First-principles data

r2SCAN+U predicts that Ag5Cr2F12 (C2/m) has a mean atomic volume of 14.3 Å3/atom.

r2SCAN+rVV10 gives tetragonal ThGeTe (I4/mmm) a mean atomic volume of 27.1 Å3/atom.

DFT-r2SCAN predicts that Sc2ZrC2 (R-3m) has a mean atomic volume of 16.3 Å3/atom.

DFT-r2SCAN predicts that tetragonal Al₄Si₃O₁₂ (I4₁22) has a mean atomic volume of 9.4 Å3/atom.

DFT-PBEsol predicts that orthorhombic NiSi₂P₃ (Imm2) has a mean atomic volume of 17.0 Å3/atom.

DFT-r2SCAN gives ThIr3B (Pm-3m) a mean atomic volume of 15.8 Å3/atom.

DFT-PBEsol predicts that LaNiBi (F-43m) has a mean atomic volume of 24.3 Å3/atom.

DFT-r2SCAN gives Cr2SiB2 (Cmmm) a mean atomic volume of 8.8 Å3/atom.